First-principles data

Zr8CdMgN12 [P2/m]; r2SCAN; unit cell volume: 289.3 Å³; number of formula units Z: 1; volume per atom: 13.15 Å³
FeZnSb [P4/nmm]; HISS (remark: doubtful: a missing or small moment may come from starting with too little spin, or none); unit cell volume: 95.98 Å³; number of atoms in the cell: 6
Pt2Ni [I4/mmm]; BEEF-vdW; unit cell volume (6 atoms): 86.52 Å³
Al2Se3 [R-3m]; rev-vdW-DF2; unit cell volume (hexagonal axes, Z = 3): 326.2 Å³; volume per atom: 21.75 Å³
LuMgPd2 [Fm-3m]; r2SCAN; unit cell volume (Z = 4): 289.6 Å³
ZrTe [P4/nmm]; AM05+SOC; unit cell volume (4 atoms): 95.45 Å³; volume per atom: 23.86 Å³
BaSeF [C2/m]; r2SCAN+rVV10; unit cell volume (Z = 4): 289.3 Å³
BiTeF [P63mc]; AM05; unit cell volume: 166.4 Å³; number of atoms in the cell: 6; volume per atom: 27.73 Å³
1T-PtTe2; LDA; unit cell volume: 71.71 Å³; number of atoms in the cell: 3
Co2Rh [P-3m1]; SevenNet-0 (machine-learned potential); unit cell volume: 35.92 Å³; number of atoms in the cell: 3
Fe2S3 [R-3c]; r2SCAN; unit cell volume (hexagonal axes): 410.7 Å³; number of atoms in the cell: 30
ZrSiC2 [R3m]; PBE; unit cell volume (hexagonal axes, Z = 3): 161.3 Å³
AlGaZnSeS2Te [P1]; HSE06; unit cell volume: 170.8 Å³; number of atoms in the cell: 7
Al5InSb5As [Pm]; r2SCAN; unit cell volume (12 atoms): 351.3 Å³; volume per atom: 29.28 Å³
Zn2HfMg [Pmm2]; r2SCAN; unit cell volume (80 atoms): 1437 Å³; volume per atom: 17.96 Å³
ZrSrO3 [Imma]; PBE; unit cell volume (20 atoms): 283.4 Å³
SnZn2Se4 [P-42m]; r2SCAN; unit cell volume: 179.0 Å³; number of formula units Z: 1
CaRb2CsH5 [Immm]; r2SCAN+rVV10; unit cell volume (18 atoms): 413.5 Å³
ordered LiNbSe0.5S1.5 [P3m1]; r2SCAN; unit cell volume (8 atoms): 131.4 Å³
VCrCs2F6 [C2/m]; r2SCAN+U; unit cell volume: 375.0 Å³; number of formula units Z: 2; volume per atom: 18.75 Å³
Ga2Zr6Sc3Ge6Te [Pmmn]; r2SCAN; unit cell volume: 709.2 Å³; number of atoms in the cell: 36; volume per atom: 19.70 Å³
PN2F5 [Immm]; rVV10; unit cell volume: 234.9 Å³; number of formula units Z: 2
InGaAl2O6 [Cm]; LDA; unit cell volume: 210.5 Å³; number of atoms in the cell: 20
GaB2Sb3 [Imm2]; PBEsol; unit cell volume (Z = 2): 251.9 Å³
Ru7Rh [Fm-3m]; PBEsol; unit cell volume: 428.2 Å³; number of formula units Z: 4; volume per atom: 13.38 Å³
VPt2Te6 [C2/m]; PBE+D3(BJ); unit cell volume: 443.1 Å³; number of formula units Z: 2; volume per atom: 24.62 Å³
AgNCO [R3m]; PET-OMAD-S (machine-learned potential); unit cell volume (hexagonal axes): 174.5 Å³; number of atoms in the cell: 12
GaCuBa [P4/nmm]; MACE-MPA-0 (machine-learned potential); unit cell volume (6 atoms): 168.8 Å³
Ga2BiTe2 [R3m]; HSE06+D3; unit cell volume (hexagonal axes): 900.3 Å³; number of formula units Z: 6; volume per atom: 30.01 Å³
BeCdO2 [I-42d]; MACE-MPA-0 (machine-learned potential); unit cell volume (Z = 4): 172.4 Å³
V2ZrC2 [R-3m]; r2SCAN+SOC; unit cell volume (hexagonal axes): 177.2 Å³; number of atoms in the cell: 15
PtV3Hf2 [R-3m]; PET-OMat-S (machine-learned potential); unit cell volume (hexagonal axes): 297.6 Å³; number of formula units Z: 3